Calculated properties

* HfPtSi [Pnma, #62]: PBEsol lowest Γ-point phonon frequency excluding acoustic modes (imaginary reported as negative) 76.93 cm-1, mean coefficient of linear thermal expansion at T = 300 K 7.612 ×10⁻⁶ K⁻¹, Grüneisen parameter at 300 K 2.002, CP(T = 300 K) 68.94 J/(mol K), S_298.15 94.17 J/(mol K)
* VGe2 [P6_222, #180]: r2SCAN CV at 50 K 13.2 J/(mol K), CV at 100 K 41.1 J/(mol K), CV at 200 K 63.3 J/(mol K), CV at 298 K 69.3 J/(mol K), CV at 600 K 73.5 J/(mol K), CV at 1000 K 74.4 J/(mol K)
* LiPaTiS4 [Imma, #74]: r2SCAN E_above_hull 41 meV atom⁻¹, cohesion energy 5.21 eV atom⁻¹, D(EF) 0.38 per eV per atom, unrenormalised electronic heat capacity coefficient 6.23 mJ/(mol K²), crystal density 4.51 g/cc, formation energy E_f calculated with spin–orbit coupling (SOC) -1.726 eV atom⁻¹
* ThCr2Si2-type BaNi2As2: r2SCAN E_above_hull 0.0 meV atom⁻¹, cohesion energy 4.16 eV atom⁻¹, D(EF) 0.70 per eV per atom, unrenormalised electronic heat capacity coefficient 8.20 mJ/(mol K²), crystal density 6.68 g/cc
* Rh3Te4 [C2/m, #12]: r2SCAN CV at 50 K 68.6 J/(mol K), CV at 100 K 130.2 J/(mol K), CV at 200 K 161.7 J/(mol K), CV at 298 K 168.7 J/(mol K), CV at 600 K 172.9 J/(mol K), CV at 1000 K 174.3 J/(mol K)
* Ta2WFe [P4/mmm, #123]: PBEsol+DMFT Sommerfeld coefficient γ 13.120 mJ/(mol K²)
* Sc3Co [P63/mmc], on the lattice of Sc3Sn: PBEsol+DMFT Sommerfeld coefficient γ 23.408 mJ/(mol K²)
* Fr2Ti2O5 [C2/m, #12]: r2SCAN+U vibrational contribution to the entropy at 50 K 40.5 J/(mol K), vibrational contribution to the entropy at 100 K 93.6 J/(mol K), vibrational contribution to the entropy at 200 K 180.0 J/(mol K), vibrational contribution to the entropy at 298 K 246.6 J/(mol K), vibrational contribution to the entropy at 600 K 384.3 J/(mol K), vibrational contribution to the entropy at 1000 K 494.1 J/(mol K)
* VSn2Se4Te2 [C2/m, #12]: PBEsol+DMFT (remark: not the ground state) Sommerfeld coefficient γ 40.797 mJ/(mol K²)
* CaTiGa [P4/nmm]: PBEsol+DMFT Sommerfeld coefficient γ 7.452 mJ/(mol K²)
* 4H-SiC, under an applied pressure of 7.5 GPa: PET-OMAD-S (machine-learned potential) S_298.15 16.836 J/(mol K) [lab value: SiC (phase not stated) at ambient pressure: standard entropy 16.61 J/(mol K) (298.15 K)]
* NbOs2Ir [P4/mmm, #123]: r2SCAN E_above_hull 24 meV atom⁻¹, cohesion energy 7.75 eV atom⁻¹, D(EF) 0.81 per eV per atom, unrenormalised electronic heat capacity coefficient 7.64 mJ/(mol K²), crystal density 18.6 g/cc, formation energy E_f calculated with spin–orbit coupling (SOC) -0.308 eV atom⁻¹
* La2Sc3Pt4 [P2_1/c, #14]: r2SCAN E_above_hull 0.0 meV atom⁻¹, cohesion energy 5.96 eV atom⁻¹, D(EF) 0.78 per eV per atom, unrenormalised electronic heat capacity coefficient 16.56 mJ/(mol K²), crystal density 10.02 g/cc, formation energy E_f calculated with spin–orbit coupling (SOC) -1.202 eV atom⁻¹
* La2Pt2Ga [C2/c, #15]: r2SCAN E_above_hull 62 meV atom⁻¹, cohesion energy 5.53 eV atom⁻¹, D(EF) 0.59 per eV per atom, unrenormalised electronic heat capacity coefficient 7.00 mJ/(mol K²), crystal density 10.73 g/cc, formation energy E_f calculated with spin–orbit coupling (SOC) -1.102 eV atom⁻¹
* Fe2Ni3Pt [C2/m]: r2SCAN E_above_hull 64 meV atom⁻¹, cohesion energy 4.97 eV atom⁻¹, D(EF) 0.72 per eV per atom, unrenormalised electronic heat capacity coefficient 10.14 mJ/(mol K²), crystal density 11.18 g/cc, formation energy E_f calculated with spin–orbit coupling (SOC) -0.139 eV atom⁻¹
* VSi [Fm-3m, #225]: PBEsol+DMFT Sommerfeld coefficient γ 6.298 mJ/(mol K²)